At the RPBE level, the (110) Co2CrGa Heusler alloy surface shows a RPBE adsorption energy of C of 1.246 eV, a RPBE adsorption energy of CH3 of 0.51 eV and a RPBE adsorption energy of C relative to that of CH3 of 0.74 eV.